formula	symmetry	case	functional	result
Sc4ON	Imma	-	r2SCAN	bulk modulus B 112 GPa
Zr3SeS5	R3	+1% biaxial strain parallel to (0001), zero out-of-plane strain	r2SCAN+D3(BJ)	lowest zone-center optical phonon frequency (negative if imaginary) 64.63 cm^-1
Fd-3m ZrW2(111) on I4/mcm CoSn2(110)	-	-	r2SCAN+rVV10	interface separation energy 4.44 J/m^2; minimum distance across the interface d_min 2.49 Å; contact potential difference Φ(ZrW2) − Φ(CoSn2) 0.70 eV
RaNiH6	R-3m	-	r2SCAN	electron effective mass in the ab plane 0.52 m₀; electron effective mass along [001] 0.51 m₀
C11H24Cl6Ga2Te2	P-1	-	HSE06+D3	theoretical lowest direct band-gap energy E_dir 5.086 eV
CuHgTeCl	Pbam	-	r2SCAN+rVV10	3d orbital population per Cu atom (occupied states) 9.8; VBM-referenced center of mass of the occupied Cu 3d partial DOS -1.98 eV; 5d orbital population per Hg atom (occupied states) 9.9; VBM-referenced center of mass of the occupied Hg 5d partial DOS -7.17 eV; 5s orbital population per Te atom (occupied states) 1.8; VBM-referenced center of mass of the occupied Te 5s partial DOS -12.03 eV
LiTlS	P4/nmm	missing Li atom, at the defect's most favorable μ limit	r2SCAN+rVV10 with HSE06 band edges	formation energy E_f of the defect with charge 0 for a Fermi level at the top of the valence band 1.01 eV; formation energy E_f of the defect with charge -1 for a Fermi level at the top of the valence band 1.02 eV
Cd2Fe3O8	C2	-	r2SCAN+U	J_s 0.15 T